DFT results

As in Pm-3m | PBEsol | unit cell volume: 19.61 Å³ | number of atoms in the cell: 1 | volume per atom: 19.61 Å³
Ba3V2Ge4O14 in C2, #5 | PBE+U | volume of the conventional unit cell (Z = 2): 684.5 Å³ | volume per atom: 14.88 Å³
Ba2LaNbO6 in C2/m, #12 | r2SCAN | unit cell volume (Z = 2): 323.2 Å³
BaSrMg5Ag5 in Pmmm, #47 | PBEsol | unit cell volume (Z = 1): 279.9 Å³
Sb2SeTe2 in R3m | PET-OMAD-S+D3(BJ) (machine-learned potential) | volume of the unit cell (hexagonal axes): 417.7 Å³ | number of atoms in the cell: 15
zinc silicate (Zn2SiO4) in Pbam, #55 | vdW-DF2 | unit cell volume (Z = 2): 140.2 Å³
Li2Al2SeTe3 in C2, #5 | PBEsol | unit cell volume: 445.2 Å³ | number of formula units Z: 2
Ti2Nb4Ni5Ru in I4mm, #107 | BEEF-vdW | cell volume V: 345.9 Å³ | number of formula units Z: 2 | volume per atom: 14.41 Å³
Janus SnSSe in P3m1 | r²SCAN+D3(BJ) | conventional cell volume: 73.80 Å³ | number of formula units Z: 1 | volume per atom: 24.60 Å³
K3H2Cl in P-3m1 | r²SCAN+rVV10 | unit cell volume (6 atoms): 150.7 Å³
Hf7ZrC2N2 in C2, #5 | PBEsol | unit cell volume: 378.3 Å³ | number of formula units Z: 2 | volume per atom: 15.76 Å³
Ti2Ag3 in I4/mmm, #139 | r2SCAN | unit cell volume: 172.0 Å³ | number of formula units Z: 2